DFT results

With DFT (PBEsol), we obtain for the Gd-La-Ni compound GdLaNi<sub>4</sub> (No. 216) a cell volume V (24 atoms) of 366.9 Å³ and a volume per atom of 15.29 Å³.